Computed values

Within r²SCAN, Y2Ir2Al3 (space group C2/m) (remark: metallic, and in good metals electrons carry most of the heat) is found to have a Pugh ratio (K/G) of 2.12, a vl of 4.89 km s⁻¹, a transverse sound velocity of 2.63 km s⁻¹, a vm of 2.94 km s⁻¹, a Debye temperature of 327 K and a κ_min of 0.79 W/(m·K).